r2SCAN+rVV10 predicts that a CaPtO₃(110) (Cmcm)/Cs₂PtCl₆(110) (Fm3̄m) junction has a separation work of 0.71 J m⁻², a minimum distance across the interface d_min of 2.41 Å and a potential step due to the interface dipole of 0.00 eV.

r2SCAN+rVV10 gives a Ni₃Ge(110) (Pm3̄m)/TiAlN₂(001) (P4/mmm) [rock salt (100)] junction a separation work of 3.50 J m⁻², a minimum distance across the interface d_min of 1.92 Å and a Φ(Ni₃Ge) − Φ(TiAlN₂) of 2.86 eV.

r2SCAN+rVV10 gives Fm-3m Pt(111) on C2/m TaSb2(10-1), fit 3 a separation work of 2.37 J m⁻², a minimum distance across the interface d_min of 2.52 Å and a Φ(Pt) − Φ(TaSb₂) of 0.974 eV.

r2SCAN+rVV10 predicts that a PbS(100) (Fm3̄m)/Ag₂BaS₂(101̄1) (P3̄m1) junction has a separation work of 0.66 J m⁻², a minimum distance across the interface d_min of 2.70 Å and a potential step due to the interface dipole of 0.31 eV.